First-principles data

According to DFT-r2SCAN, the (001) facet of tetragonal Bi31RuO32Se16 [P4mm] has a γ_surf of 0.39 J/m².